Calculations on MnVF4 in Cmmm with r2SCAN+U shifted to the HSE06 gap yield a direct absorption onset at α = 1 μm⁻¹ of 4.52 eV, a calculated E_onset − E_g of 1.50 eV, a direct absorption onset at α = 10 μm⁻¹ of 4.78 eV, a linear absorption coefficient (direct transitions, 589 nm) of 0.00 per μm and an ideal PCE at 0.5 μm absorber thickness (direct transitions only) of 0.0 %.

With r2SCAN+rVV10 shifted to the HSE06 gap, we obtain for Na3Li2I3Br2 in I4/mmm a direct absorption onset at α = 1 μm⁻¹ of 4.76 eV, a calculated E_onset − E_g of 0.04 eV, a direct absorption onset at α = 10 μm⁻¹ of 5.79 eV, a linear absorption coefficient (direct transitions, 589 nm) of 0.00 per μm and an ideal PCE at 0.5 μm absorber thickness (direct transitions only) of 0.0 %.

Calculations on K2MnI2Cl2 in C2/m, no. 12 with r2SCAN+U+rVV10 shifted to the HSE06 gap yield a direct absorption onset at α = 1 μm⁻¹ of 4.76 eV, a calculated E_onset − E_g of 0.24 eV, a direct absorption onset at α = 10 μm⁻¹ of 5.17 eV, a linear absorption coefficient (direct transitions, 589 nm) of 0.00 per μm and an ideal PCE at 0.5 μm absorber thickness (direct transitions only) of 0.0 %.

With r2SCAN+rVV10 shifted to the HSE06 gap, we obtain for Sb(HF2)F4 in C2/m, no. 12 a direct absorption onset at α = 1 μm⁻¹ of 7.41 eV, a calculated E_onset − E_g of 0.62 eV, a direct absorption onset at α = 10 μm⁻¹ of 7.85 eV, a linear absorption coefficient (direct transitions, 589 nm) of 0.00 per μm and an ideal PCE at 0.5 μm absorber thickness (direct transitions only) of 0.0 %.